DFT results

Crystal & Symmetry & Theory & Density of states at the Fermi level [per eV per atom] \\
\hline
tetragonal BaMg8Ag4 & No. 139 & r²SCAN & 0.54 \\
cubic MoCrMnGa & No. 216 & r²SCAN & 0.87 \\
orthorhombic TiAlGe & No. 63 & r²SCAN & 0.39 \\
orthorhombic BaSr3Pd & No. 65 & r²SCAN+rVV10 & 0.65 \\
tetragonal La12In3Sn & No. 123 & r²SCAN & 1.18 \\
monoclinic SrIrZn3 & No. 12 & r²SCAN & 0.49 \\
orthorhombic La3Au4Zn4 & No. 71 & r²SCAN & 0.67 \\
orthorhombic Sc5In6 & No. 71 & r²SCAN & 0.61 \\
tetragonal NiPtGa4 & No. 123 & r²SCAN & 0.37 \\
trigonal Ti9C2N4 & No. 165 & r²SCAN & 0.68 \\
orthorhombic Ba2Ni5Ga4 & No. 69 & r²SCAN & 0.56 \\
orthorhombic RuGa6 & No. 63 & r²SCAN & 0.21 \\